Computed values

Formula	Symmetry	Case	Method	Remark	ΔH_f [eV per atom]	observed
MnInAl	Pmmm	-	DFT (LDA)	doubtful: it includes the strain energy of another functional's geometry	0.04	-
trigonal Zr2PtS2Se4	P3m1	-	rVV10	-	-1.07	-
zircon erbium orthovanadate	-	-	BEEF-vdW	-	-3.07	-
SrGaSb	P3m1	-	DFT-r2SCAN	-	-0.75	-
RbYHgI6	P312	-	r2SCAN+rVV10	-	-1.16	-
NiGaSn	F-43m	-	MS-B86bl	-	-0.31	-
Zr2InC MAX phase	-	-	B3LYP	-	-0.79	-
tetragonal YZrPd6 intermetallic	P4/mmm	-	DFT-r2SCAN	-	-0.88	-
Ta0.5Nb0.5ON	P2_1/c	random mixed crystal	DFT-r2SCAN	-	-2.08	-
trigonal RhOSe	P-3	-	r2SCAN+rVV10	-	-0.58	-
Sr3WN4	Pmn21	-	DFT-r2SCAN	-	-1.14	-
cubic cerium monotelluride (CeTe)	Pm-3m	-	r2SCAN+rVV10	-	-1.59	CeTe (Fm-3m): formation enthalpy -72 kcal/mol (298 K)
tetragonal Sr4SbAsO	P4/nmm	-	DFT-r2SCAN	-	-1.84	-
cubic NbV3C4 (niobium vanadium carbide)	Pm-3m	-	DFT-r2SCAN	-	-0.55	-
tetragonal LaTiSn intermetallic	P4/nmm	-	DFT-r2SCAN	-	-0.59	-
Sr2Se3	C2/c	-	r2SCAN+rVV10	-	-1.83	-
tetragonal Hg2OsO6 (mercury osmium oxide)	P4_2/mnm	-	DFT-r2SCAN	-	-0.56	-
Rb4U3SnS12	Im-3m	-	r2SCAN+rVV10	-	-1.35	-
orthorhombic BaFe2N2 (barium iron nitride)	Ibam	-	DFT-r2SCAN	-	-0.44	-
orthorhombic Cs5CrCl8 (cesium chromium chloride)	Cmmm	-	r2SCAN+U+rVV10	-	-2.00	-
tetragonal Fr3Ca2Cl7 (francium calcium chloride)	I4/mmm	-	r2SCAN+rVV10	-	-2.60	-
orthorhombic LaY2Rh intermetallic	Cmcm	-	DFT-r2SCAN	-	-0.47	-
orthorhombic CaLaPd2Si4 (calcium lanthanum palladium silicide)	Amm2	-	N12	-	-0.79	-
Sr6Ca7	R-3m	-	DFT-r2SCAN	-	0.01	-